{"formula": "ZrCdGa2", "sg": "P4/mmm", "case": "at 1.5 GPa", "xc": "r²SCAN+SOC", "density of states within about 0.2 eV of the Fermi level [states/eV per atom]": 0.276, "mean Fermi velocity [10⁵ m/s]": 7.955}
{"formula": "RbMnAs2O7", "sg": "#2", "xc": "r²SCAN+U", "nearest neighbours (As–O) [Å]": 1.64, "nearest neighbours (Mn–O) [Å]": 1.92, "nearest neighbours (Rb–O) [Å]": 2.87}
{"formula": "V8Cr2Co", "sg": "#12", "xc": "r2SCAN meta-GGA", "permittivity at 633 nm (ε1)": -4.9, "permittivity at 633 nm (ε2)": 29}
{"formula": "CuSi2N3", "sg": "#44", "xc": "r2SCAN meta-GGA", "net magnetic moment [μB per atom]": 0.00}
{"formula": "RbPuGeTe3", "sg": "#11", "xc": "r²SCAN+rVV10", "electron mass (along b) [m_e]": 0.63, "electron mass (at 4° from a) [m_e]": 5.1, "electron mass (at 4° from the normal to the ab plane) [m_e]": 42}
{"formula": "Sr2ZnZrS5", "sg": "#36", "xc": "r2SCAN meta-GGA", "mean phonon frequency (Sr) [cm-1]": 110, "mean phonon frequency (Zn) [cm-1]": 138, "mean phonon frequency (Zr) [cm-1]": 147, "mean phonon frequency (S) [cm-1]": 232}
{"formula": "UW2Se6", "sg": "#8", "xc": "HSE06+D3", "remark": "the magnetic order is undecided", "net magnetic moment [μB per atom]": 0.00}
{"formula": "Hf2VSi2Ge", "sg": "#65", "xc": "DFT (PBEsol)", "lowest optical phonon at the zone centre (negative if imaginary) [cm⁻¹]": -51.20}